Computed values

With r²SCAN, we obtain for CrSi [P21/c] a lattice parameter a of 4.471 Å, a unit-cell edge length b of 4.439 Å, a lattice parameter c of 5.304 Å, a crystal density of 5.682 g/cm^3, a mean nearest-neighbor separation of 2.365 Å and a lattice parameter β (conventional cell) of 117.2 degrees. In experiments on CrSi (B20, P213), the density is 5.38 g/cm³.
With HSE06, we obtain for ScAcTeO6 [P312] (+1% uniaxial deformation along [0001]) a lattice parameter a of 5.348 Å, a lattice parameter c of 5.357 Å, a crystal density of 6.202 g/cm^3, a mean nearest-neighbor separation of 2.012 Å, a minimum first-shell distance around Ac of 2.550 Å and a maximum distance from Ac to its first-shell neighbors of 2.550 Å.
Calculations on NiAg8 [I4/mmm] (biaxial ε_∥ = +3%, (001) plane) with r²SCAN yield a lattice parameter a of 8.871 Å, a lattice parameter c of 3.814 Å, a crystal density of 10.20 g/cm^3, a mean nearest-neighbor separation of 2.791 Å, a minimum first-shell distance around Ag of 2.774 Å and a maximum distance from Ag to its first-shell neighbors of 3.023 Å.
Calculations on TiMnCu4Ga2 [P4/mmm] with r²SCAN yield a lattice parameter a of 4.231 Å and a lattice parameter c of 5.871 Å.